DFT (r2SCAN) gives TiFeGe2 (P4/nmm) a heat of formation of -0.35 eV atom⁻¹.

DFT (r2SCAN) predicts that Nb<sub>2</sub>LiO<sub>5</sub> (No. 63) has a heat of formation of -2.75 eV atom⁻¹.

DFT (r2SCAN) gives Sn<sub>2</sub>IrSrGe (No. 107) a heat of formation of -0.54 eV atom⁻¹.

DFT (r2SCAN) gives MoV<sub>2</sub>Sr<sub>3</sub>Ge<sub>3</sub> (No. 59) a heat of formation of -0.44 eV atom⁻¹.

DFT (r2SCAN) predicts that InFeZr<sub>2</sub> (No. 123) has a heat of formation of -0.23 eV atom⁻¹.

DFT (r2SCAN) gives BaGe<sub>2</sub>O<sub>4</sub> (No. 14) a heat of formation of -2.12 eV atom⁻¹.

DFT (r2SCAN) gives NbTiSc<sub>2</sub>N<sub>4</sub> (No. 10) a heat of formation of -1.90 eV atom⁻¹.

hybrid DFT (HSE06) gives Ag<sub>4</sub>SrP<sub>2</sub> (No. 166) a heat of formation of -0.33 eV atom⁻¹.

DFT (r2SCAN) predicts that SnSrNaSe (No. 216) has a heat of formation of -1.14 eV atom⁻¹.

DFT (r2SCAN) predicts that Al<sub>10</sub>Ir<sub>2</sub>Ca (No. 63) has a heat of formation of -0.58 eV atom⁻¹.

DFT (r2SCAN) gives InY<sub>8</sub> (No. 139) a heat of formation of -0.07 eV atom⁻¹.

DFT (r2SCAN) predicts that wolframite-type scandium niobate (No. 13) has a heat of formation of -3.36 eV atom⁻¹.

DFT (LDA) gives YCu2Zn (Pnma) (remark: doubtful: it includes the strain energy of another functional's geometry) a heat of formation of -0.25 eV atom⁻¹.

DFT (r2SCAN) predicts that Mn<sub>2</sub>TiB<sub>4</sub> (No. 71) has a heat of formation of -0.71 eV atom⁻¹.

Measurements on MnS (amorphous) find a formation enthalpy of -51.1 kcal/mol, or -1.11 eV/atom (298 K, precipitated). DFT (r2SCAN) gives gamma-manganese sulfide (No. 186) a heat of formation of -1.12 eV atom⁻¹.

DFT (r2SCAN) predicts that ordered Sr<sub>0.5</sub>Ca<sub>0.5</sub>PtGa<sub>2</sub> (No. 38) has a heat of formation of -0.82 eV atom⁻¹.

DFT (r2SCAN) predicts that FeCo3Ni3 (P63/m) has a heat of formation of -0.05 eV atom⁻¹.

DFT (r2SCAN) predicts that Fe<sub>2</sub>Bi<sub>2</sub>O<sub>7</sub> (No. 46) has a heat of formation of -1.33 eV atom⁻¹.

DFT (r2SCAN) predicts that CsKU2O7 (P4/mmm) has a heat of formation of -3.02 eV atom⁻¹.

r²SCAN+D3(BJ) gives Au2Ga2S3Se (R3m) a heat of formation of -0.21 eV atom⁻¹.

DFT (r2SCAN) gives Pd<sub>2</sub>PuCaP<sub>2</sub> (No. 164) a heat of formation of -1.18 eV atom⁻¹.

DFT (r2SCAN) predicts that ScBi<sub>2</sub>O<sub>4</sub>Cl (No. 123) has a heat of formation of -2.13 eV atom⁻¹.

DFT (r2SCAN) predicts that Al<sub>7</sub>Cu<sub>2</sub>La<sub>2</sub>Ca (No. 166) has a heat of formation of -0.44 eV atom⁻¹.

DFT (r2SCAN) gives AuPd<sub>3</sub>La<sub>2</sub>Sb<sub>4</sub> (No. 115) a heat of formation of -0.88 eV atom⁻¹.